Simulation summary

Compound	Symmetry	Theory	Real part of the dielectric function at 633 nm	Optical dielectric constant (imaginary part, 633 nm)
Rh$_8$Ir$_2$Pt	C2/m	r²SCAN	-36	34
Hf$_4$AuGaC$_2$	P-6m2	r²SCAN	2.0	13
BaSrAuGe$_2$Si	Fmmm	r²SCAN	8.4	18
LaPd$_4$As$_2$	Cmmm	r²SCAN	-0.02	16